Calculated properties

With r2SCAN+rVV10, we obtain for Sn6SiO8 (space group F-43m) a bulk modulus of 46 GPa. Calculations on ScYO3 (space group R-3, No. 148) with r²SCAN yield a bulk modulus of 165 GPa. With r²SCAN, we obtain for YTi4Ru5 (space group P4/mmm) a bulk modulus of 196 GPa. With Stillinger-Weber (force field), we obtain for Cd2SeS (space group P3m1, No. 156) (m/n superlattice, m = 3, n = 3) a bulk modulus of 57 GPa. With MACE-MPA-0 (machine-learned potential), we obtain for InSb a bulk modulus of 40 GPa. As measured, it has a bulk modulus of 47 GPa (zincblende). With SG4, we obtain for Zr4Te3Se (space group C2, No. 5) a bulk modulus of 114 GPa. With GGA-PBEsol, we obtain for RuMnSrAs2 (space group F222, No. 22) (remark: not the ground state) a bulk modulus of 83 GPa. With AM05, we obtain for villiaumite (NaF) a bulk modulus of 43 GPa. Experiment gives it a bulk modulus of 46.5 GPa (rocksalt, 293 K). Calculations on CdCuBaF7 (space group P2_1/c, No. 14) with r2SCAN+U yield a bulk modulus of 63 GPa. With r²SCAN, we obtain for CdMg4S5 (space group P3m1, No. 156) a bulk modulus of 60 GPa. With r²SCAN, we obtain for CuPt3Co2 (space group P4/mmm, No. 123) a bulk modulus of 227 GPa. Calculations on InY3O6 (space group Ia-3, No. 206) with r²SCAN yield a bulk modulus of 151 GPa.